Calculations on HfMoO4(SeO3) in P3 with r²SCAN+D4 yield a D_calc of 4.44 g/cm3 and a decomposition energy ΔEd (compound minus competing phases) of 38 meV atom⁻¹.
Calculations on U₂C₃N in C2/m with DFT (r2SCAN) yield a D_calc of 11.25 g/cm3, a decomposition energy ΔEd (compound minus competing phases) of 61 meV atom⁻¹, an E_coh per atom of 7.00 eV/atom and a total density of states (TDOS) at EF of 0.44 per eV per atom.
Calculations on K₃VO₄ in P-1 with DFT (r2SCAN) yield a D_calc of 2.71 g/cm3, a decomposition energy ΔEd (compound minus competing phases) of -145 meV atom⁻¹ and an E_coh per atom of 4.69 eV/atom.
With DFT (r2SCAN), we obtain for CsMn₂Be₂As₃ in P4mm a D_calc of 4.76 g/cm3, a decomposition energy ΔEd (compound minus competing phases) of 40 meV atom⁻¹ and an E_coh per atom of 3.35 eV/atom.